First-principles data

Calculations on FeTa3S6 (P6_322, hexagonal) with r2SCAN yield a vibrational entropy (50 K) of 19 J/(mol K), a vibrational entropy (100 K) of 68 J/(mol K), a vibrational entropy (200 K) of 173 J/(mol K), a vibrational entropy (298 K) of 254 J/(mol K), a vibrational entropy (600 K) of 417 J/(mol K) and a vibrational entropy (1000 K) of 541 J/(mol K).
With r2SCAN, we obtain for Li4Sr3Si2N6 (C2/m, monoclinic) a vibrational entropy (50 K) of 20 J/(mol K), a vibrational entropy (100 K) of 64 J/(mol K), a vibrational entropy (200 K) of 168 J/(mol K), a vibrational entropy (298 K) of 262 J/(mol K), a vibrational entropy (600 K) of 480 J/(mol K) and a vibrational entropy (1000 K) of 660 J/(mol K).
Calculations on LiCrBr4 (P2/m, monoclinic) with r²SCAN+U+rVV10 yield a vibrational entropy (50 K) of 27.6 J/(mol K), a vibrational entropy (100 K) of 78.6 J/(mol K), a vibrational entropy (200 K) of 159.0 J/(mol K), a vibrational entropy (298 K) of 213.6 J/(mol K), a vibrational entropy (600 K) of 314.4 J/(mol K) and a vibrational entropy (1000 K) of 390.6 J/(mol K).
Calculations on cesium hexachloromolybdate(IV) (Cs2MoCl6) (Fm-3m, cubic) with r²SCAN+U+rVV10 yield a vibrational entropy (50 K) of 65.7 J/(mol K), a vibrational entropy (100 K) of 153.9 J/(mol K), a vibrational entropy (200 K) of 279.9 J/(mol K), a vibrational entropy (298 K) of 362.7 J/(mol K), a vibrational entropy (600 K) of 515.7 J/(mol K) and a vibrational entropy (1000 K) of 629.1 J/(mol K).